Computed values

At the r²SCAN+rVV10 level, In3NpCl7 (space group Cm) shows a magnetic moment of 0.27 μB/atom.

According to r²SCAN + SOC, ZrMnNi4 (space group F-43m) has a spin magnetization μ₀M of 0.78 T.

At the r²SCAN+rVV10 level, a-TiO2-SiO2-Ta2O5 (37.3 mol% SiO2 and 13 mol% Ta2O5, balance TiO2) (remark: a learned potential made the glass) shows a ρ of 4.22 g/cm³.

According to hybrid DFT (HSE06), rhombohedral MgPt3(SO4)6 (space group R3, rhombohedral) has a calculated direct gap Eg^dir of 2.17 eV.

At the MACE-MPA-0 (machine-learned potential) level, Ca2Co3Pb (space group R-3m) shows a single-crystal elastic constant C44 of 26.02 GPa, a maximum zone-centre vibrational frequency of the computational cell of 178.6 cm-1, a Hill-averaged Poisson ratio of 0.309, an isotropic aggregate VP of 3.940 km/s, a speed of sound (shear waves, polycrystal) of 2.071 km/s and a θD from the mean sound velocity of 259.5 K.

According to DFT (r2SCAN), tetragonal BaSr2CaAg (space group P4/mmm, tetragonal) has a magnetization of 0.002 T and a spin polarization of the density of states at the Fermi level of -4 %.

At the DFT (r2SCAN) level, recoil-free γ-ray resonance absorption by tin-119 in hexagonal CaLaRh4Sn2 (space group P-6m2, hexagonal) shows a Sn Mössbauer isomer shift with respect to CaSnO3 or SnO2 of 1.65 mm/s, a quadrupole splitting ΔEQ of Sn of -1.34 mm/s, a principal component of the electric field gradient at the tin site of 16.1 ×10²¹ V/m² and a Sn quadrupolar asymmetry parameter ηQ of 0.00.

At the DFT (r2SCAN) level, Co71P22Zr7 metallic glass (remark: a learned potential made the glass) shows a ρ of 7.860 g/cm³ and a ΔEf of -0.252 eV per atom.